PBE predicts that CrMn4Co10Ge5 (R-3m) has a net magnetic moment of 24.02 μB/formula unit. r2SCAN gives trigonal Ir2InO6 (P-31m) (remark: doubtful: the cell's symmetry or starting geometry may have kept it from a lower structure; another spin order may be lower) a net magnetic moment of 3.00 μB/formula unit. HSE06 gives CaNb4O6 (P4/mmm) a net magnetic moment of 0.00 μB/formula unit. r2SCAN+U+rVV10 gives tetragonal GeMoO5 (P4/n) a net magnetic moment of 0.00 μB/formula unit. HSE06+D3 gives orthorhombic (CH3NH3)2ZnBr4 (Cmce) a net magnetic moment of 0.00 μB/formula unit. r2SCAN predicts that cubic RbMgGaF6 (F-43m) has a net magnetic moment of 0.00 μB/formula unit. r2SCAN predicts that Pt2Au2IrO5 (P4/mbm) has a net magnetic moment of 0.00 μB/formula unit. r2SCAN+rVV10 predicts that HgO (Pm-3m) has a net magnetic moment of 0.00 μB/formula unit. r2SCAN+rVV10 gives L11 CuNi (R-3m) (remark: doubtful) a net magnetic moment of 0.28 μB/formula unit. r2SCAN predicts that CuCoO2 delafossite has a net magnetic moment of 0.00 μB/formula unit. PBE predicts that Zr3Cu4Si6 (I4/mmm) has a net magnetic moment of 0.00 μB/formula unit. r2SCAN gives tetragonal WMnPd6 (P4/mmm) a net magnetic moment of 5.15 μB/formula unit. PBEsol gives VSeTe (C2/m) (remark: other calculations of this phase find no net moment) a net magnetic moment of 0.51 μB/formula unit. PBEsol gives rhombohedral NiPt (R-3m) a net magnetic moment of 1.04 μB/formula unit. LDA+U gives cubic Ca2ZrFeO6 (Fm-3m) (remark: another spin order may be lower) a net magnetic moment of 4.0 μB/formula unit. PBEsol predicts that Sc3B4Se (R-3m) has a net magnetic moment of 0.00 μB/formula unit.